Simulation summary

With r2SCAN, we obtain for N on C's site next to Si on C's site in 4H-SiC in P63mc a lowest energy found relative to the nearest pair (charge +1, 4.35 Å apart) of 0.07 eV and a lowest energy found relative to the nearest pair (charge +1, 4.36 Å apart) of 0.07 eV.